{"compound": "BiCu3O8Se2Cl", "space_group": "#59", "method": "HSEsol", "magnetic moment per formula unit [μB]": 3.0}
{"compound": "Na4B2O3Te2", "space_group": "#150", "method": "DFT (PBE)", "net magnetic moment [μB per formula unit]": 0.00}
{"compound": "Ba2NpTiO6", "space_group": "Fm-3m", "method": "DFT (r2SCAN)", "total magnetic moment per formula unit [μB]": 0.00}
{"compound": "TaK3S4", "space_group": "#62", "method": "r2SCAN+rVV10", "total spin moment per formula unit [μB]": 0.00}
{"compound": "FeNi3P2", "space_group": "Ibam", "method": "DFT (r2SCAN)", "magnetic moment per formula unit [μB]": 0.00}
{"compound": "PdMg2Li", "space_group": "#225", "method": "DFT (PBE)", "magnetic moment [μB/formula unit]": 0.00}
{"compound": "WVS2Se2", "space_group": "P3m1", "method": "rev-vdW-DF2", "remark": "another spin order may be lower", "total spin moment [μB/formula unit]": 0.77}
{"compound": "Mn2BaP2", "space_group": "#139", "method": "vdW-DF2", "remark": "in its own antiferromagnetic order", "magnetic moment per formula unit [μB]": 0.00}